ScPt6Al [P4/mmm] / PBEsol / bulk modulus: 240 GPa